formula  symmetry  case  theory  remark  result
Gd2Pd2Pb  P4/mbm  -  r²SCAN  -  energy of formation -0.85 eV per atom
Mg2SnSiN4  I-4  uniaxially strained by +2% along [001], zero transverse strain  GGA-PBEsol  -  lowest optical phonon at the zone centre (negative if imaginary) 222.4 cm⁻¹; mean electronic relative permittivity 5.289; long-wavelength refractive index (mean over directions) 2.300; birefringence (extraordinary less ordinary index) 0.094
ScAuSi  P-6m2  -  r2SCAN+SOC  The undoped crystal's own electrons and holes change the coefficient by 10 μV/K or more up to 10²⁰ per cm³ at 300 K, up to 10²⁰ at 600 K and up to 10²⁰ at 900 K, and the second set's often at heavier doping and lower temperature too. Those values, of which some even have their sign reversed, hang on the overlap, and on giving electrons and holes the same relaxation time. r2SCAN can close a real gap. HSE06 gives these bands no gap  undoped conductivity over relaxation time (a, 300 K) 49 ×10¹⁸ per Ω m s; undoped conductivity over relaxation time (a, 600 K) 54 ×10¹⁸ per Ω m s; undoped conductivity over relaxation time (a, 900 K) 62 ×10¹⁸ per Ω m s; undoped conductivity over relaxation time (c, 300 K) 29 ×10¹⁸ per Ω m s; undoped conductivity over relaxation time (c, 600 K) 27 ×10¹⁸ per Ω m s; undoped conductivity over relaxation time (c, 900 K) 28 ×10¹⁸ per Ω m s
MgF2  I4_1/amd  600 K  r²SCAN  -  median free path (heat carriers) 6.3 nm; median speed (heat carriers) 3.3 km/s; median lifetime (heat carriers) 1.8 ps
NaCeSnCl6  P-31c  -  HSE  -  calculated band gap 4.19 eV
Na3La2(BO3)3  Amm2  -  r²SCAN  -  energy above hull 0.0 meV/atom; cohesive energy 6.11 eV/atom; density 4.09 g/cm³
Ca2RhGa6  C2/m  -  r²SCAN  -  electrons per atom (filled shells, Rh 4d) 8.4; band centre from the Fermi level (filled shells, Rh 4d) -2.56 eV; electrons per atom (filled shells, Ga 4s) 1.2; band centre from the Fermi level (filled shells, Ga 4s) -6.19 eV; electrons per atom (filled shells, Ga 4p) 2.3; band centre from the Fermi level (filled shells, Ga 4p) -3.23 eV
LaCrTeO6  P-31c  -  r2SCAN+U and HSE06  -  electronic permittivity 3.76; ionic permittivity 9.74; refractive index 1.94; birefringence 0.116; reflectance below the gap 0.102; electronic polarisability 13.8 Å³ per formula unit
Fe3Pt4Si  I4/mmm  -  PET-OMat-S (machine-learned potential)  -  elastic constant C44 74.23 GPa; Poisson's ratio (Hill average) 0.333; longitudinal speed of sound in a polycrystal 4.202 km/s; transverse speed of sound in a polycrystal 2.104 km/s; elastic Debye temperature 292.0 K
Na2Eu2Ti3O10  I4/mmm  -  r²SCAN  -  log moment slope with log volume 0.18; hydrostatic bulk modulus 129 GPa
Cs5Ge3  P-4b2  (113) surface  r²SCAN  perhaps lowered by a distortion  surface energy 0.09 J/m²
m-ZrO2  -  Zr-site Ge paired with Zr-site Ge (GeZr–GeZr)  r²SCAN  -  metastable transition level above valence band (0/-1) 3.30 eV; metastable transition level above valence band (-1/-2) 2.69 eV; metastable transition level above valence band (-2/-3) 3.73 eV; metastable transition level above valence band (-3/-4) 3.17 eV